Calculated properties

crystal & space group & functional & remark & net moment [μB per formula unit] \\
\hline
monoclinic PS & C2/m, #12 & HSE06+D3 & - & 0.00 \\
orthorhombic La$_3$TiAl$_2$O$_9$ & Cmmm, #65 & LDA & another spin order may be lower & 0.52 \\
trigonal Ti$_5$Mn$_7$ & P$\bar{3}$m1, #164 & r²SCAN & - & 7.57 \\
trigonal ScZrCoAl$_3$ & P$\bar{3}$m1, #164 & r²SCAN & - & 0.75 \\
matlockite-type barium fluoride bromide & - & r²SCAN+rVV10 & - & 0.00 \\
triclinic Na$_4$FeAl$_3$O$_8$ & P1, #1 & r²SCAN & the magnetic order is undecided & 5.00 \\
Sb2SiSe4 & P42/m & r²SCAN+rVV10 & - & 0.00 \\
triclinic WSb$_3$C$_8$N$_8$H$_{20}$F$_{24}$ & P1, #1 & r²SCAN+rVV10 & the magnetic order is undecided & 1.00 \\
orthorhombic MgFePd$_6$ & Cmcm, #63 & r²SCAN & another spin order may be lower & 4.81 \\
triclinic CuMn$_4$Ge$_3$O$_{12}$ & P1, #1 & r²SCAN & the magnetic order is undecided & 2.75 \\
BeSnSb2 & I-42d & HSEsol & - & 0.00 \\
trigonal Ti$_2$Nb$_3$CrN$_6$ & P3m1, #156 & HSE06 & another spin order may be lower & 1.90 \\